First-principles data

DFT-r2SCAN predicts that Zr2NiN2 in I4/mmm (remark: the magnetic order is undecided) has a magnetic moment of 0.35 μB per formula unit.
r2SCAN+U gives FeNa2RbO3 in Pnma a magnetic moment of 0.00 μB per formula unit.
PBE+U gives Li5CrF8 in R-3m (remark: another spin order may be lower) a magnetic moment of 3.00 μB per formula unit.
DFT-HSE06 predicts that BaVNiP2 in I-4m2 has a magnetic moment of 1.00 μB per formula unit.
DFT (LDA) predicts that GaFeMnAs in P21 (remark: another spin order may be lower) has a magnetic moment of 2.95 μB per formula unit.
DFT-PBEsol predicts that NdNi4In in F-43m (remark: other calculations of this phase find no net moment) has a magnetic moment of 2.78 μB per formula unit.
DFT-PBE predicts that Heusler MnNi2Sn in Fm-3m has a magnetic moment of 4.09 μB per formula unit.
r2SCAN+rVV10 gives η-carbide-type Co3Mo3N a magnetic moment of 5.84 μB per formula unit.